DFT results

Q: What does HSE06 with spin-orbit coupling give for Cu2CdSiS4 (Pmn21)?
A: The offset of the lowest direct bandgap above the fundamental bandgap (HSE06 hybrid functional with spin–orbit interaction) is 0.00 eV and the HSE06 band gap reduction due to spin-orbit coupling is 0.01 eV.

Task: estimate the HSE06 with spin-orbit coupling result for ZrPbO4 (I4_1/a, no. 88).
Answer: offset of the lowest direct bandgap above the fundamental bandgap (HSE06 hybrid functional with spin–orbit interaction) 0.00 eV and HSE06 band gap reduction due to spin-orbit coupling -0.02 eV

Task: estimate the HSE06 with spin-orbit coupling result for La2BiO2 (P21/c).
Answer: offset of the lowest direct bandgap above the fundamental bandgap (HSE06 hybrid functional with spin–orbit interaction) 0.27 eV and HSE06 band gap reduction due to spin-orbit coupling 0.12 eV